* AgGaSeTe in P4mm, #99: PBEsol unit cell volume 85.63 Å³, number of atoms in the cell 4, volume per atom 21.41 Å³
* rock-salt MgSe: r2SCAN unit cell volume 163.1 Å³, number of atoms in the cell 8
* BaLaSc2O6 in Fm-3m, #225: PBEsol unit cell volume (40 atoms) 543.0 Å³
* YRu2Zn3 in P6/mmm, #191: r2SCAN unit cell volume 98.25 Å³, number of atoms in the cell 6
* Ba2ZrPbO6 in Fm-3m, #225: LDA unit cell volume (Z = 4) 588.7 Å³
* Zr3CN2 in I4/mmm, #139: PBEsol unit cell volume (Z = 2) 145.6 Å³
* Cs2CuVTe4 in Fddd, #70: r2SCAN+rVV10 unit cell volume 2392 Å³, number of atoms in the cell 64, volume per atom 37.38 Å³
* Tl(BF4)F2 in Pnma: r2SCAN+rVV10 unit cell volume (32 atoms) 402.9 Å³
* TaTi2Cr4Mo in Pmmm, #47: r2SCAN unit cell volume (Z = 1) 110.7 Å³
* CdPt3O7 in R-3, #148: r2SCAN unit cell volume (hexagonal axes) 887.7 Å³, number of formula units Z 6
* Mg3HgO4 in P-6m2, #187: SevenNet-0 (machine-learned potential) unit cell volume 106.9 Å³, number of atoms in the cell 8
* GeSi5 in Cmc21, #36: SevenNet-l3i5 (machine-learned potential) unit cell volume (Z = 4) 541.5 Å³, volume per atom 22.56 Å³
* Nb3TaVN5 in Cm: r2SCAN unit cell volume (20 atoms) 208.7 Å³
* BaSrPt2Ge6 in Amm2, #38: OFR2 unit cell volume 413.9 Å³, number of formula units Z 2
* NbSe2 in P63/mmc, #194: PBE+D3(BJ) unit cell volume 122.9 Å³, number of formula units Z 2
* Ta6CN2 in P-31m, #162: r2SCAN unit cell volume 121.0 Å³, number of atoms in the cell 9
* Mg3ZnSe4 in R-3m, #166: PBEsol unit cell volume (hexagonal axes) 474.2 Å³, number of formula units Z 3, volume per atom 19.76 Å³
* Y2NiAl4Si2 in I4/mmm, #139: PBEsol unit cell volume (Z = 2) 317.0 Å³
* FeCoP in Pnma, #62: r2SCAN unit cell volume 129.1 Å³, number of formula units Z 4
* Pt8Cu3AgGa4 in Immm, #71: CHGNet 0.3.0 (machine-learned potential) unit cell volume 471.8 Å³, number of atoms in the cell 32
* Ba2CdB2O6 in C2/m, #12: SCAN+rVV10 unit cell volume (Z = 2) 295.9 Å³, volume per atom 13.45 Å³
* antifluorite Na2O: LDA unit cell volume (12 atoms) 159.7 Å³, volume per atom 13.31 Å³
* Cs2NaNiCl6 in P-3m1, #164: r2SCAN+U+rVV10 unit cell volume (Z = 1) 272.2 Å³, volume per atom 27.22 Å³
* Zn3SnCd6S2Te8 in P1, #1: HSE06 unit cell volume 636.2 Å³, number of formula units Z 1, volume per atom 31.81 Å³